{"formula": "LaBiOS2", "sg": "P4/nmm", "xc": "r2SCAN shifted to the HSE06 gap + spin-orbit coupling", "calculated absorption edge offset above E_g [eV]": 0.00, "direct optical absorption onset E_onset at 10 μm⁻¹ [eV]": 1.15, "optical absorption coefficient for vertical transitions at a wavelength of 589 nm [per μm]": 45, "η_max of an ideal 0.5 μm thick solar cell (direct transitions only) [%]": 23.3}
{"formula": "Ga2SnTe4", "sg": "Cccm", "xc": "r2SCAN+rVV10 shifted to the HSE06 gap", "calculated absorption edge offset above E_g [eV]": 0.13, "direct optical absorption onset E_onset at 10 μm⁻¹ [eV]": 1.71, "optical absorption coefficient for vertical transitions at a wavelength of 589 nm [per μm]": 19, "η_max of an ideal 0.5 μm thick solar cell (direct transitions only) [%]": 28.3}